Computed values

- triclinic C₈H₇Cl₂N₃S (#2): r2SCAN+rVV10 VB1–VB2 splitting 0.18 eV